First-principles data

MACE-MPA-0 (machine-learned potential) predicts that Na₆MgO₄ [#186] has a cell volume V (Z = 2) of 303.7 Å³.